Simulation summary

MgGeP₂ (space group I4̄2d), +2.4% uniaxial strain along [001], other dimensions held
functional: r²SCAN+D3(BJ)
remark: without LO-TO splitting
highest-frequency Γ mode without LO–TO splitting: 386 cm-1

Ag₂HfS₃ (space group Cmce)
functional: r2SCAN
remark: without LO-TO splitting
highest-frequency Γ mode without LO–TO splitting: 340 cm-1

Hf₄SnPbAs₆ (space group I4̄2m), +0.8% biaxial strain in the (100) plane
functional: r2SCAN
remark: without LO-TO splitting
highest-frequency Γ mode without LO–TO splitting: 234 cm-1

Be5Sc (space group P6/mmm)
functional: PET-OMAD-S (machine-learned potential)
remark: without LO-TO splitting
highest-frequency Γ mode without LO–TO splitting: 686 cm-1

BeHg4S5 (space group I-4)
functional: PBEsol
remark: without LO-TO splitting
highest-frequency Γ mode without LO–TO splitting: 498 cm-1

NbVW (space group I4mm), on the lattice of VCrW
functional: HSE06
remark: without LO-TO splitting
highest-frequency Γ mode without LO–TO splitting: 335 cm-1

YBi₂TaO₈ (space group Cmmm)
functional: r2SCAN
remark: has imaginary modes; without LO-TO splitting
highest-frequency Γ mode without LO–TO splitting: 735 cm-1

Rh₂Pd₃ (space group I4/mmm), on the lattice of Rh2Ni3
functional: PBEsol
remark: without LO-TO splitting
highest-frequency Γ mode without LO–TO splitting: 346 cm-1

Mg₂ZnSe₂Te (space group I4̄m2), on the lattice of Cd2ZnSe2Te
functional: PET-OMat-S (machine-learned potential)
remark: without LO-TO splitting
highest-frequency Γ mode without LO–TO splitting: 291 cm-1

SrNiF₄ (space group Cmc2₁)
functional: r²SCAN+U
remark: without LO-TO splitting
highest-frequency Γ mode without LO–TO splitting: 508 cm-1

Cu2MnSnSSe3 (space group Cm)
functional: PBEsol
remark: without LO-TO splitting
highest-frequency Γ mode without LO–TO splitting: 308 cm-1

Sr₂Ca₂AsS₂Cl (space group Imm2)
functional: PET-MAD-S 1.6 (machine-learned potential)
remark: without LO-TO splitting
highest-frequency Γ mode without LO–TO splitting: 233 cm-1

CaCu₄Sb₂ (space group R3̄m)
functional: PBEsol
remark: without LO-TO splitting
highest-frequency Γ mode without LO–TO splitting: 203 cm-1

KGd2CuSe4 (space group Cmcm)
functional: r²SCAN+rVV10
remark: without LO-TO splitting
highest-frequency Γ mode without LO–TO splitting: 211 cm-1

Cd3Zn3S2Te4 (space group Cm), +0.5% biaxial strain in the (001) plane
functional: r2SCAN
remark: without LO-TO splitting
highest-frequency Γ mode without LO–TO splitting: 274 cm-1

Al4NP2As (space group P-4m2)
functional: GFN1-xTB (tight binding)
remark: without LO-TO splitting
highest-frequency Γ mode without LO–TO splitting: 430 cm-1